{"compound": "cubic LiCo2Ge(110) surface", "space_group": "Fm-3m", "system": "outermost layer LiCo2Ge, subsurface LiCo2Ge", "method": "r²SCAN", "tensile surface stress averaged over directions [N/m]": 0.3}
{"compound": "orthorhombic InSbSe3(001) surface", "space_group": "Pnma", "system": "outermost layer Se, subsurface Sb", "method": "r2SCAN+rVV10", "tensile surface stress averaged over directions [N/m]": 0.3}
{"compound": "Nd2Ni2Al", "space_group": "Immm", "system": "(001) surface, ending in Nd over Ni2Al", "method": "r²SCAN", "tensile surface stress averaged over directions [N/m]": 3.1}